Calculated properties

Within r²SCAN, YLi2B2C (I4/mmm) is found to have a (ρλ)_c of 32.40 10⁻¹⁶ Ω m².

B2 PdCu ((001) biaxial strain, ε = -1.2%) was studied in GGA-PBEsol, where its (ρλ)_c equals 8.378 10⁻¹⁶ Ω m², its strain energy Es equals 1.075 meV/atom and its average in-plane stress (tensile positive) equals -0.938 GPa.

Within r²SCAN, Pt2Ga3 (P-3m1) ((0001) biaxial strain, ε = -0.75%) is found to have a (ρλ)_c of 28.47 10⁻¹⁶ Ω m², a strain energy Es of 0.945 meV/atom and an average in-plane stress (tensile positive) of -1.242 GPa.

AgGa (P-6m2) was studied in PBE+D3(BJ), where its (ρλ)_c equals 10.52 10⁻¹⁶ Ω m².

Within GGA-PBEsol, hexagonal tungsten carbide (under uniaxial strain of +2.4% in the [0001] direction) is found to have a (ρλ)_c of 23.83 10⁻¹⁶ Ω m², a strain energy Es of 16.22 meV/atom and a uniaxial tensile stress (negative in compression) of 20.74 GPa.

Within rVV10, L10 PdAu (P4/mmm) is found to have a (ρλ)_c of 13.01 10⁻¹⁶ Ω m².

Within r²SCAN, In2NSb (R3m) is found to have a (ρλ)_c of 49.51 10⁻¹⁶ Ω m².